{"compound": "tetragonal InNaCs2Br5Cl", "space_group": "I4mm, no. 107", "method": "r²SCAN+D3(BJ)", "unit cell volume [Å³]": 663.1, "number of atoms in the cell": 20}
{"compound": "orthorhombic Ca3GeF2", "space_group": "Cmcm, no. 63", "method": "DFT-LDA", "unit cell volume (Z = 4) [Å³]": 495.0}
{"compound": "rhombohedral In6Te", "space_group": "R-3m, no. 166", "method": "MACE-MPA-0 (machine-learned potential)", "volume of the conventional unit cell (hexagonal axes, Z = 6) [Å³]": 1667}
{"compound": "orthorhombic AlLaBaO4", "space_group": "P212121, no. 19", "method": "r2SCAN meta-GGA", "volume of the conventional unit cell [Å³]": 418.6, "number of atoms in the cell": 28}
{"compound": "LaIrPtBeSi", "space_group": "P4/nmm", "method": "GGA-PBE", "volume of the unit cell [Å³]": 172.2, "number of atoms in the cell": 10}
{"compound": "orthorhombic Rh2TiHfSi2", "space_group": "Pmn21, no. 31", "method": "r²SCAN+SOC", "unit cell volume [Å³]": 179.9, "number of formula units Z": 2, "volume per atom [Å³]": 14.99}
{"compound": "tetragonal Mn2V", "space_group": "I4/mmm, no. 139", "method": "r2SCAN meta-GGA", "unit cell volume [Å³]": 67.76, "number of atoms in the cell": 6}
{"compound": "WIrO6", "space_group": "P4/mmm", "method": "PET-MAD-S 1.6 (machine-learned potential)", "conventional cell volume [Å³]": 107.5, "number of formula units Z": 1}